hexagonal La2O2S (P6_3/mmc) by r²SCAN → CV at 50 K 23.0 J/(mol K), CV at 100 K 60.0 J/(mol K), CV at 200 K 97.0 J/(mol K), CV at 298 K 110.0 J/(mol K), CV at 600 K 120.5 J/(mol K), CV at 1000 K 123.5 J/(mol K)
triclinic PdGaF6 (P-1) by r²SCAN → CV at 50 K 26.4 J/(mol K), CV at 100 K 76.0 J/(mol K), CV at 200 K 137.6 J/(mol K), CV at 298 K 164.8 J/(mol K), CV at 600 K 189.6 J/(mol K), CV at 1000 K 196.0 J/(mol K)
orthorhombic La4Pd3Zn (Pmm2) by r²SCAN → E_above_hull 15 meV per atom, E_coh per atom 4.39 eV atom⁻¹, Fermi-level density of states 0.78 per eV per atom, unenhanced Sommerfeld coefficient γ 14.64 mJ/(mol K²), density 7.46 g cm⁻³
monoclinic La2Mg3Sn2 (C2/m) by r²SCAN → E_above_hull 80 meV per atom, E_coh per atom 3.31 eV atom⁻¹, Fermi-level density of states 0.65 per eV per atom, unenhanced Sommerfeld coefficient γ 10.78 mJ/(mol K²), density 5.06 g cm⁻³, ΔEf with SOC -0.528 eV atom⁻¹
hexagonal Mg5Ga5Sn (P-6m2) by r²SCAN → E_above_hull 136 meV per atom, E_coh per atom 2.41 eV atom⁻¹, Fermi-level density of states 0.29 per eV per atom, unenhanced Sommerfeld coefficient γ 7.6 mJ/(mol K²), density 4.39 g cm⁻³, ΔEf with SOC -0.048 eV atom⁻¹
monoclinic La3Fe2Al3 (C2/m) by r²SCAN → E_above_hull 142 meV per atom, E_coh per atom 4.19 eV atom⁻¹, Fermi-level density of states 0.57 per eV per atom, unenhanced Sommerfeld coefficient γ 10.72 mJ/(mol K²), density 5.38 g cm⁻³
tetragonal Sc3Ru2Al (P4/mmm) by PBEsol+DMFT → coefficient of the T-linear term in the electronic heat capacity 7.944 mJ/(mol K²)
Hf2TiAlC4 (Pmmm) by PBEsol+DMFT → coefficient of the T-linear term in the electronic heat capacity 7.280 mJ/(mol K²)
tetragonal TbNi10Si2 (P4/nmm) by r²SCAN → E_above_hull 16 meV per atom, Fermi-level density of states 0.78 per eV per atom, unenhanced Sommerfeld coefficient γ 23.9 mJ/(mol K²), density 8.77 g cm⁻³, M_tot (excl. 4f) 1 μB per formula unit
monoclinic Sr2Pd6Sn (C2/m) by r²SCAN → E_above_hull 35 meV per atom, E_coh per atom 4.09 eV atom⁻¹, Fermi-level density of states 0.27 per eV per atom, unenhanced Sommerfeld coefficient γ 5.67 mJ/(mol K²), density 8.54 g cm⁻³, ΔEf with SOC -0.594 eV atom⁻¹
ZrTiS6 (Pm) by r2SCAN+rVV10 → vibrational entropy at 50 K 14.4 J/(mol K), vibrational entropy at 100 K 54.4 J/(mol K), vibrational entropy at 200 K 140.0 J/(mol K), vibrational entropy at 298 K 205.6 J/(mol K), vibrational entropy at 600 K 335.2 J/(mol K), vibrational entropy at 1000 K 435.2 J/(mol K)
tetragonal Ce2Pt2Cd (P4/mbm) by r²SCAN → E_above_hull 0.0 meV per atom, E_coh per atom 5.10 eV atom⁻¹, Fermi-level density of states 1.17 per eV per atom, unenhanced Sommerfeld coefficient γ 13.75 mJ/(mol K²), density 11.03 g cm⁻³, ΔEf with SOC -0.995 eV atom⁻¹